Computed values

| Crystal | Space group | Case | Functional | Remark | Result |
|---|---|---|---|---|---|
| Li2CeCu2S4 | C2/m | - | HSE | - | calculated band gap 1.40 eV |
| alpha-NaFeO2 | R-3m | (10-17) surface, ending in half a plane of Na over O | r2SCAN+U | - | offset of occupied surface levels above the VB edge 0.64 eV; direction-averaged surface stress (tensile positive) 1.2 N/m |
| amorphous Hf62Zr38 oxide | - | - | r²SCAN | a learned potential made the glass | static relative permittivity 19.812 |
| PbLa3Mo6O24 | P1, no. 1 | - | DD-r2SCANH with spin-orbit coupling | - | calculated band gap 3.08 eV |
| perovskite MgNi3C | - | - | revTPSS | - | spin moment of nickel 0.00 μB |
| Ag4Cu5O10 | P2/m, no. 10 | - | r²SCAN | - | magnetization M 0.00 μB/atom |
| Zr4NiPdGe2Si2 | Cm, no. 8 | - | r²SCAN | - | V/N 16.9 Å3/atom |
| C8H4N8Tl2 | C2/c, no. 15 | - | r2SCAN+rVV10 | - | V_zz(Tl) 8.55 ×10²¹ V/m²; η_Q(Tl) 0.76 |
| B2NAs | P-4m2, no. 115 | -0.8% strain applied along the [001] axis | HSE | - | V/N 9.4 Å3/atom |
| CaCoF6 | R-3m, no. 166 | - | HISS | doubtful: the run may have ended in a false, metastable or unconverged electronic or spin state | magnetization M 0.38 μB/atom |
| Nb12RhPt3 | Pmmm, no. 47 | - | r²SCAN | - | N(E_F) including spin-orbit coupling 1.02 per eV per atom; E_coh with spin-orbit coupling 6.49 eV atom⁻¹ |
| Ge(SeO3)2 | P2_1/c, no. 14 | point defect Cl_{O}, Wyckoff position 4e at (0.29, 0.71, 0.59) | r2SCAN with HSE06 band edges | - | PL band width W(300 K) for electron capture by the +1 state 0.77 eV |
| cubic NaBr(100)/cubic perovskite KMgH3(110) interface | - | - | r2SCAN+rVV10 | - | work of separation (WoS) 0.440 J/m^2; minimum interfacial distance 2.09 Å; interface dipole -0.821 eV |
| Sc15VRu8OsPt7 | Cm | - | r²SCAN | - | ΔE_f -0.92 eV atom⁻¹ |
| Ba2RuNbO6 | Fm-3m, no. 225 | - | r²SCAN | - | spectral position of the reflectivity minimum 480 nm; dip reflectance 19 % |
| 1T-titanium disulphide | - | ε = +2% along [11-20], all other strain components zero | rVV10 | without LO-TO splitting | highest phonon wavenumber at q = 0 (without LO–TO splitting) 339 cm^-1 |
| ordered In0.2Al0.8Sb | Imm2, no. 44 | (110) surface, outermost layer a half layer of In, subsurface Sb, from the bulk band edges | r2SCAN+rVV10 | - | surface ionization potential 4.85 eV |
| TiW2Ga3 | Cmmm, no. 65 | - | MACE-MPA-0 (machine-learned potential) | - | V/N 15.6 Å3/atom |
| TiNb3Cr8 | P3m1 | - | r²SCAN | - | V_zz(Ti) 0.45 ×10²¹ V/m²; η_Q(Ti) 0.00; magnitude of e²qQ/h at the Ti site 2.70 MHz; highest NQR transition frequency for Ti 0.580 MHz |
| Ni14AlSb | P4/mmm | - | HSE | - | calculated band gap 0.00 eV |
| Ca2TiPt4Ga3 | P-4m2, no. 115 | - | r²SCAN | - | bulk modulus K 121 GPa |
| TiSnO4 | I41md | Nd on Sn's site, in the growth that favours it most | r2SCAN with HSE06 band edges | - | formation energy with the Fermi level at midgap 2.10 eV |
| ordered Ga1.5Al0.5NAs | Pm, no. 6 | +2% equibiaxial strain in (001), other strain components zero | vdW-DF-cx | - | density of states within about 0.2 eV of the Fermi energy 0.029 states/eV per atom |
| SrPbI4 | P2/m, no. 10 | - | r2SCAN shifted to the HSE06 gap + spin-orbit coupling | - | lowest photon energy with direct absorption coefficient α_dir ≥ 1 μm⁻¹ 2.95 eV; calculated absorption onset energy minus bandgap 0.05 eV; lowest photon energy with direct absorption coefficient α_dir ≥ 10 μm⁻¹ 3.14 eV; direct optical absorption coefficient α at λ = 589 nm 0.00 per μm; maximum theoretical PV efficiency for a 0.5-micrometer-thick absorber (direct absorption only) 5.0 % |
| germanium | - | S_{Ge}–Bi_{Ge} pair | r²SCAN | - | charge-state transition level (1-/1+) referenced to the VBM 0.48 eV |
| LiNb2O5 | Cmcm, no. 63 | - | r²SCAN | - | electron–phonon coupling constant λ 0.24; relative contribution of the three lowest phonon branches to λ 7 %; superconducting T_c 0.00 K; anisotropic T_c 0.00 K; electronic heat capacity coefficient renormalised by electron-phonon coupling 3.2 mJ/(K² mol of formula units); spin-summed density of states at the Fermi energy 0.14 per eV per atom |
| MgNiPdGa | F-43m, no. 216 | - | r²SCAN | metallic, and in good metals electrons carry most of the heat | Pugh's ductility index (B/G) 4.20; v_l 4.78 km s⁻¹; sound velocity v_T (shear mode) 2.03 km s⁻¹; mean sound speed 2.30 km s⁻¹; Debye characteristic temperature 285 K; minimum lattice thermal conductivity κ_min 0.86 W/m·K |
| Zr4Ru5Sn | P4/mmm | - | r²SCAN | - | maximum ρλ over the transport axes 308 ×10⁻¹⁶ Ω m² |
| Fm-3m CaF2(110) on P42/mnm MgF2(100) | - | - | r2SCAN+rVV10 | - | work of separation (WoS) 0.706 J/m^2; minimum interfacial distance 1.93 Å; interface dipole -3.22 eV |
| chalcopyrite AgAlTe2(110) deposited on cubic CdSe(110) | - | - | r2SCAN+rVV10 with HSE06 band edges | not checked against measurements | valence band offset ΔE_v (positive if lower in CdSe) 0.70 eV; conduction band offset ΔE_c (positive if lower in CdSe) 1.27 eV |
| La2ZrTaGe2 | Immm, no. 71 | lattice fixed to that of La2HfZrGe2 | PET-OMat-S (machine-learned potential) | - | min. optical phonon freq. at Γ (imag. as negative) 70.44 cm^-1 |
| magnesium orthostannate | Pbam, no. 55 | calculated at 600 K | r²SCAN | - | phononic part of the thermal conductivity 5.1 W/m·K; phonon thermal conductivity of the isotopically pure crystal 5.1 W/m·K; lattice thermal conductivity at a grain size of 100 nm 4.2 W/m·K; lattice thermal diffusivity (D_lat) 1.5 mm²/s; isochoric heat capacity Cv 3.45 MJ/(m³ K); anharmonic linewidth/frequency (heat-capacity-weighted, %) 4.5 |